DFT results

Calculations on cubic Li3Bi (Fm-3m) with DFT (LDA) yield a unit cell volume of 279.4 Å³ and a number of formula units Z of 4.
With DFT-r2SCAN, we obtain for Ba4RhAg2 (C2/m) a unit cell volume (14 atoms) of 543.3 Å³.